Compound & Space group & Method & Bulk resistivity at room temperature [μΩ·cm] \\
\hline
Ti$_2$ReB$_2$ & P4/mbm, no. 127 & PBEsol & 10 \\
SrRh6SiAs3 & P-6m2 & r2SCAN & 33 \\
NbV$_2$C & Cmcm, no. 63 & PBEsol & 17 \\